First-principles data

compound  space group  functional  remark  result
RbK2Ag3Sb2  R-3m  r2SCAN  -  a-axis lattice constant 6.206 angstrom; lattice parameter c 22.90 angstrom
BaAu3Al4  P4/mmm  r2SCAN  metallic, and in good metals electrons carry most of the heat  Pugh's ductility index (B/G) 2.22; longitudinal elastic wave velocity (vl) 3.83 km s⁻¹; transverse elastic wave velocity vt 2.03 km s⁻¹; average sound velocity 2.27 km s⁻¹; Debye temperature θD 245 K; κph,min 0.58 W/m-K
Ag2CdSnSe2S2  Pc  a search for surface states (r2SCAN+rVV10)  -  calculated surface electronic gap from a semilocal exchange-correlation functional 0.65 eV
BaPd2Sn  Pmmn  the bands' velocities (r2SCAN, with PBEsol's spin-orbit correction)  -  r2SCAN plasma frequency 3.95 eV